cubic CdRh$_{2}$Sn (space group Fm$\bar{3}$m, #225) by DFT (r2SCAN) → unit-cell volume 261.0 Å³, number of atoms in the cell 16
monoclinic AsF$_{8}$Sc (space group P2$_{1}$, #4) by r2SCAN+rVV10 → unit cell volume (20 atoms) 290.6 Å³, volume per atom 14.53 Å³
tetragonal AlTaTiW (space group P4mm, #99) by DFT (PBEsol) → cell volume 64.55 Å³, number of atoms in the cell 4
TiTaAlN (space group P-6m2) by DFT (r2SCAN) → unit-cell volume 107.4 Å³, number of formula units Z 2
α-tungsten(VI) oxide (space group P4/nmm, #129) by DFT (r2SCAN) → conventional cell volume (8 atoms) 111.5 Å³
tetragonal Ba$_{2}$O$_{6}$SnZr (space group P4/mmm, #123) by rigid-ion Morse (force field) → cell volume (10 atoms) 144.1 Å³
hexagonal IrSnTh (space group P$\bar{6}$2m, #189) by DFT (r2SCAN) → cell volume (Z = 3) 204.5 Å³
cubic NbTi (space group Fd$\bar{3}$m, #227) by DFT (PBEsol) → volume of the conventional unit cell (16 atoms) 271.0 Å³
cubic lithium arsenide (space group Fm$\bar{3}$m, #225) by PBEsol+D3 → conventional cell volume (16 atoms) 217.2 Å³
CdAg3 (space group Pm-3m) by hybrid DFT (HSE06) → unit cell volume 73.64 Å³, number of atoms in the cell 4
YInSi2O7 (space group C2) by DFT (PBE) → volume of the conventional unit cell (22 atoms) 282.5 Å³
tetragonal Br$_{4}$CrRb$_{2}$ (space group I4/mmm, #139) by MACE-MPA-0 (machine-learned potential) → unit cell volume 494.3 Å³, number of formula units Z 2, volume per atom 35.31 Å³
trigonal Mo$_{7}$N$_{8}$W (space group P3m1, #156) by r2SCAN+SOC → volume of the unit cell 160.9 Å³, number of atoms in the cell 16, volume per atom 10.06 Å³
beta-tungsten monoboride (space group Cmcm, #63) by DFT (r2SCAN) → unit cell volume (8 atoms) 82.80 Å³
cubic Al$_{3}$S$_{4}$ (space group Fd$\bar{3}$m, #227) by DFT (r2SCAN) → unit-cell volume 1007 Å³, number of formula units Z 8, volume per atom 17.98 Å³
monoclinic strontium tungstate (space group P2/c, #13) by PET-OMAD-S (machine-learned potential) → unit cell volume 165.1 Å³, number of formula units Z 2